Computed values

Q: What does PBEsol+DMFT at 600 K give for tetragonal lithium cobalt silicate (Li₂CoSiO₄) (No. 82) (double counting: following, kelvin: 600)?
A: The magnetic-ion character at the poorer band edge in DMFT, set to 0 if gapless or if a wide band determines the gap is 84 % and the DMFT average long-lived local moment per Co atom is 2.9 Bohr magnetons.

Task: estimate the PBEsol+DMFT at 600 K with a fixed double counting result for Na2Ti2As2O (I4/mmm) (double counting: fixed, kelvin: 600).
Answer: magnetic-ion character at the poorer band edge in DMFT, set to 0 if gapless or if a wide band determines the gap 0.0 %

Q: What does PBEsol+DMFT at 600 K with no U on the anions give for tetragonal RuCrSr₃O₇ (No. 107) (double counting: following, kelvin: 600)?
A: The magnetic-ion character at the poorer band edge in DMFT, set to 0 if gapless or if a wide band determines the gap is 0.0 %.

Task: estimate the PBEsol+DMFT at 600 K with a fixed double counting result for rhombohedral Mn₇Ti₆H₃ (No. 155) (double counting: fixed, kelvin: 600).
Answer: magnetic-ion character at the poorer band edge in DMFT, set to 0 if gapless or if a wide band determines the gap 0.0 %

Task: estimate the PBEsol+DMFT at 600 K with a fixed double counting result for Mn4Ni3Cu3Si2 (P-6m2) (double counting: fixed, kelvin: 600).
Answer: magnetic-ion character at the poorer band edge in DMFT, set to 0 if gapless or if a wide band determines the gap 0.0 %

Q: What does PBEsol+DMFT at 600 K give for alpha-sodium manganese dioxide (double counting: following, kelvin: 600)?
A: The magnetic-ion character at the poorer band edge in DMFT, set to 0 if gapless or if a wide band determines the gap is 67 %.

Task: estimate the PBEsol+DMFT at 600 K with U = 10 eV result for spinel manganese dioxide (u: 10.0, double counting: following, kelvin: 600).
Answer: magnetic-ion character at the poorer band edge in DMFT, set to 0 if gapless or if a wide band determines the gap 55 %

Task: estimate the PBEsol+DMFT at 600 K result for Na3Fe2N4 (Pnma) (double counting: following, kelvin: 600).
Answer: magnetic-ion character at the poorer band edge in DMFT, set to 0 if gapless or if a wide band determines the gap 0.0 % and DMFT average long-lived local moment per Fe atom 0.5 Bohr magnetons

Task: estimate the PBEsol+DMFT at 600 K with a fixed double counting result for tetragonal AuPd₂Ni (No. 123) (double counting: fixed, kelvin: 600).
Answer: magnetic-ion character at the poorer band edge in DMFT, set to 0 if gapless or if a wide band determines the gap 0.0 %

Task: estimate the PBEsol+DMFT at 600 K result for trigonal CrYI (No. 164) (double counting: following, kelvin: 600).
Answer: magnetic-ion character at the poorer band edge in DMFT, set to 0 if gapless or if a wide band determines the gap 0.0 %

Task: estimate the PBEsol+DMFT at 600 K with no U on the anions result for tetragonal TcLaKO₄ (No. 129) (double counting: following, kelvin: 600).
Answer: magnetic-ion character at the poorer band edge in DMFT, set to 0 if gapless or if a wide band determines the gap 0.0 %

Task: estimate the PBEsol+DMFT at 600 K result for MgCoB2O5 (P-1) (double counting: following, kelvin: 600).
Answer: magnetic-ion character at the poorer band edge in DMFT, set to 0 if gapless or if a wide band determines the gap 77 % and DMFT average long-lived local moment per Co atom 2.9 Bohr magnetons